- IrZr [Cmcm]: r2SCAN average Bader charge of Zr 1.76 e, average Bader charge of Ir -1.76 e
- CuAg₂HF₆ [Pmn2₁]: r²SCAN+U average Bader charge of Ag 1.07 e, average Bader charge of Cu 1.40 e, average Bader charge of H 0.75 e, average Bader charge of F -0.71 e
- eta-carbide Co₆Mo₆C: r2SCAN average Bader charge of Mo 0.55 e, average Bader charge of Co -0.29 e, average Bader charge of C -1.58 e
- Ba₅Sb₈S₁₇ [C2/c]: r²SCAN+rVV10 average Bader charge of Ba 1.51 e, average Bader charge of Sb 1.24 e, average Bader charge of S -1.02 e
- VCo6Si [P4/mmm]: r2SCAN average Bader charge of V 1.05 e, average Bader charge of Co -0.20 e, average Bader charge of Si 0.15 e
- Au₄SrSi [Cmcm]: r2SCAN average Bader charge of Sr 1.49 e, average Bader charge of Au -0.58 e, average Bader charge of Si 0.84 e
- Sn₃Y₅P [P6₃/mcm]: r2SCAN average Bader charge of Y 1.61 e, average Bader charge of Sn -2.05 e, average Bader charge of P -1.89 e
- Sc₆SeO₁₂ [R3̄]: r2SCAN average Bader charge of Sc 2.11 e, average Bader charge of Se 2.91 e, average Bader charge of O -1.30 e